Simulation summary

## Mo2BC (Cmcm, No. 63)
revPBE results
conventional cell volume (16 atoms): 168.2 Å³

## Ca3CdF8 (Pm-3m)
DFT (LDA) results
unit cell volume: 150.3 Å³
number of formula units Z: 1

## MnPd4Ag (P-1)
DFT (PBEsol) results
unit-cell volume: 88.44 Å³
number of formula units Z: 1
volume per atom: 14.74 Å³

## rhombohedral GeTe
optB88-vdW results
conventional cell volume (hexagonal axes, Z = 3): 170.4 Å³

## BaSrPb2Zn2N4 (Amm2, No. 38)
PET-MAD-S 1.6 (machine-learned potential) results
volume of the conventional unit cell: 390.1 Å³
number of atoms in the cell: 20

## La4SnPTe2 (P2/m, No. 10)
DFT (PBEsol) results
unit cell volume (Z = 1): 252.9 Å³
volume per atom: 31.61 Å³

## MoSiAs (P4/nmm, No. 129)
DFT (r2SCAN) results
cell volume V: 92.17 Å³
number of formula units Z: 2

## Zr3SnO8 (Ia-3, No. 206)
DFT (PBEsol) results
unit cell volume: 1082 Å³
number of formula units Z: 8

## AlGaMgO4 (R3m, No. 160)
DFT (r2SCAN) results
volume of the conventional unit cell (hexagonal axes, 21 atoms): 215.8 Å³

## Ni2GeS4 (Fd-3m, No. 227)
DFT (LDA) results
unit cell volume (Z = 8): 883.5 Å³

## Co3Ni4 (R3, No. 146)
MEAM (force field) results
volume of the conventional unit cell (hexagonal axes): 231.3 Å³
number of atoms in the cell: 21

## SiGe (Imm2, No. 44)
CHGNet 0.3.0 (machine-learned potential) results
volume of the unit cell: 185.5 Å³
number of atoms in the cell: 8

## BaAu2SiS3Se (P1, No. 1)
SG4 results
cell volume V (Z = 1): 192.7 Å³

## V5Ge3 (I4/mcm, No. 140)
AM05 results
volume of the unit cell: 426.9 Å³
number of formula units Z: 4

## PbHfO2S (P4/mmm)
DFT (PBE) results
unit cell volume: 88.35 Å³
number of atoms in the cell: 5

## Cs2HgBr (Cmcm)
PET-OMat-S (machine-learned potential) results
unit-cell volume: 854.9 Å³
number of atoms in the cell: 16
volume per atom: 53.43 Å³

## CdZnTe2 (P-4m2, No. 115)
MACE-MPA-0 (machine-learned potential) results
conventional cell volume (8 atoms): 265.1 Å³

## Al3In3SbAs4P (Cm, No. 8)
DFT (PBEsol) results
conventional cell volume: 620.3 Å³
number of formula units Z: 2

## NbRuPt2 (P4/mmm, No. 123)
HISS+SOC results
cell volume (Z = 1): 59.06 Å³

## Ga4NbVP2O16 (I-4, No. 82)
DFT (r2SCAN) results
unit cell volume (Z = 2): 828.9 Å³

## Y2Co4In3 (P-3m1, No. 164)
DFT (PBEsol) results
conventional cell volume (9 atoms): 152.5 Å³

## beta-tin-type InSb (I-4m2, No. 119)
DFT (PBEsol) results
cell volume V: 106.8 Å³
number of formula units Z: 2

## ZnSnS2 (R3m, No. 160)
rev-vdW-DF2 results
conventional cell volume (hexagonal axes): 298.5 Å³
number of formula units Z: 3

## CaSc2In4 (I4/mmm, No. 139)
PET-OMat-S (machine-learned potential) results
unit-cell volume: 353.1 Å³
number of formula units Z: 2
volume per atom: 25.22 Å³